Simulation summary

Ga2O3 (space group P-3m1) by r2SCAN+rVV10 -> total spin moment 0.00 μB/formula unit
Hf2GaC (space group R-3m) by r2SCAN -> total spin moment 0.00 μB/formula unit
GdY5Ag4Al2 (space group I4/mmm) by PBEsol (remark: another spin order may be lower) -> total spin moment 7.15 μB/formula unit
FeAu2Ni (space group P4/mmm) by vdW-DF-C09 (remark: not the ground state) -> total spin moment 3.72 μB/formula unit
ZrNb2MoS8 (space group Pmm2) by optB86b-vdW (remark: doubtful: a missing or small moment may come from starting with too little spin, or none) -> total spin moment 0.00 μB/formula unit
okayamalite (Ca2SiB2O7) by HSE06 -> total spin moment 0.00 μB/formula unit
VPt12In3 (space group P4/mmm) by r2SCAN -> total spin moment 0.85 μB/formula unit
ZrVTe (space group P4/nmm) by r2SCAN+rVV10 -> total spin moment 0.00 μB/formula unit
Li2ZnSn (space group Fm-3m) by r2SCAN -> total spin moment 0.00 μB/formula unit
Fe3CoPt3Ni5 (space group Pmm2) by r2SCAN (remark: another spin order may be lower) -> total spin moment 16.60 μB/formula unit
Ca2Ni17 (space group R-3m) by r2SCAN -> total spin moment 10.29 μB/formula unit
CoNiAl2 (space group P4/mmm) by PBEsol -> total spin moment 0.42 μB/formula unit